amorphous Sc0.5Si0.5O1.27N0.32/GaN insulator-semiconductor interface by r2SCAN with hybrid band edges (remark: a learned potential made the glass) -> hole barrier 0.322 eV
Ge6S5Se in C2/m by hybrid DFT (HSE06) (remark: doubtful: the gap is so narrow that the bands may be crossed or inverted) -> computed smallest direct gap 0.138 eV
La3Ga3Al2SnO14 in P321, no. 150 by DFT (r2SCAN) -> net moment 0.00 μB/atom
In2GaCl3 in P-1, no. 2 by r2SCAN+rVV10 -> electrons per atom (filled shells, Cl 3p) 5.4, band centre from the valence band top (filled shells, Cl 3p) -3.98 eV
UMnGa5 in P4/mmm, no. 123 by DFT (r2SCAN) -> states at the Fermi level per eV per atom of its element (U 6d) 0.30, states at the Fermi level per eV per atom of its element (U 5f) 0.71, states at the Fermi level per eV per atom of its element (Mn 3d) 0.52, states at the Fermi level per eV per atom of its element (Ga 4s) 0.028, states at the Fermi level per eV per atom of its element (Ga 4p) 0.21
Pa2VO6 in Pnnm by DFT (r2SCAN) -> net moment 0.33 μB/atom
VAgGa2 in P4/mmm, no. 123 by DFT (PBEsol) -> volume 14.8 Å³/atom
Cs4Au2O in C2/m, no. 12 by DFT (r2SCAN) -> energy of formation -0.68 eV/atom